Simulation summary

r2SCAN+rVV10 predicts that BaAsS2 in #14 has a formation energy of -1.36 eV atom⁻¹.
r2SCAN gives Sb2O2Te in #139 a formation energy of -0.77 eV atom⁻¹.
r2SCAN gives Au2(Se2O5)(SeO3)2 in #15 a formation energy of -0.57 eV atom⁻¹.
Measurements on RbH2PO4 (I-42d) find a formation enthalpy of -1562.9 kJ/mol (298 K). vdW-DF-cx predicts that RbH2PO4 in I-42d has a formation energy of -1.88 eV atom⁻¹.
vdW-DF3-opt2 predicts that tetragonal Na3PS4 in P-421c has a formation energy of -0.94 eV atom⁻¹.
r2SCAN+U predicts that NaUO2Cl2 in #38 has a formation energy of -2.68 eV atom⁻¹.
r2SCAN gives NaTaF6 in #225 a formation energy of -3.47 eV atom⁻¹.
r2SCAN+D4 gives AsTe2 in #164 a formation energy of 0.10 eV atom⁻¹.
r2SCAN+U gives CoIn2SnO6 in R3 a formation energy of -1.78 eV atom⁻¹.
r2SCAN gives LaCuGa2Si in Imm2 a formation energy of -0.54 eV atom⁻¹.
r2SCAN+rVV10 gives BiSbO3 in #58 a formation energy of -1.35 eV atom⁻¹.
r2SCAN gives Ir2O3F in #4 a formation energy of -0.92 eV atom⁻¹.
HSEsol predicts that Ag7PbP3S12 in #14 (remark: it relaxed far from the starting structure) has a formation energy of -0.31 eV atom⁻¹.
r2SCAN gives Au6Al in #148 a formation energy of -0.08 eV atom⁻¹.
r2SCAN predicts that Sr2AlSn3 in R3m has a formation energy of -0.54 eV atom⁻¹.
r2SCAN gives Pt5Au in #123 a formation energy of 0.02 eV atom⁻¹.
r2SCAN predicts that ZrNbNi2Si4 in #99 has a formation energy of -0.62 eV atom⁻¹.
r2SCAN gives Cu3O2(SO4) in P21 a formation energy of -0.96 eV atom⁻¹.
r2SCAN predicts that Ti4CrC3 in Pbcm has a formation energy of -0.72 eV atom⁻¹.
r2SCAN predicts that Ni35IrTe24 in #6 has a formation energy of -0.14 eV atom⁻¹.
r2SCAN+U gives RbMgPuCl6 in #163 a formation energy of -2.31 eV atom⁻¹.
vdW-DF2 gives Ba2YInTe5 in Cmc21 a formation energy of -1.38 eV atom⁻¹.
PET-MAD-S 1.6 (machine-learned potential) gives Re3N in #187 a formation energy of -0.12 eV atom⁻¹.
r2SCAN predicts that a random alloy of TiZrS in Pnnm has a formation energy of -1.19 eV atom⁻¹.
r2SCAN gives BaPdO3 in #221 a formation energy of -1.53 eV atom⁻¹.
OFR2 predicts that W2Mo4NbCrC8 in #8 (remark: doubtful: it includes the strain energy of another functional's geometry) has a formation energy of -0.21 eV atom⁻¹.
r2SCAN gives Ti2CoRh2CuAl2 in #115 a formation energy of -0.76 eV atom⁻¹.
r2SCAN predicts that Y4GaSi3 in Pmm2 has a formation energy of -0.88 eV atom⁻¹.
r2SCAN predicts that PbCuO2Cl in #63 has a formation energy of -1.03 eV atom⁻¹.
r2SCAN predicts that IrZn2Si in P63/mmc has a formation energy of -0.44 eV atom⁻¹.
r2SCAN gives Ac2HfN2Se2 in I4/mmm a formation energy of -2.08 eV atom⁻¹.
r2SCAN+U gives BiZn2FeO5 in #194 a formation energy of -1.50 eV atom⁻¹.